stannite Cu2HgGeTe4 (space group I-42m), temperature: 300, mass of: Hg, mass: 65.4 by Boltzmann equation in r2SCAN+rVV10, with Hg's mass set to 65.4 → mean phonon Γ/ω at 300 K (r2SCAN BTE, atomic mass of one species altered) 1.82 %, coherence fraction κC/(κP + κC) at 300 K from r2SCAN BTE calculations with one element's mass modified 1.97 %, four-phonon contribution to the total scattering rate of heat-carrying phonons at 300 K with one element's mass modified (BTE, r2SCAN) 23.3 %, mean free path Λ50 at which the normalized cumulative κ_lat reaches 0.5 (r²SCAN BTE, one element's mass modified, T = 300 K) 71.0 nm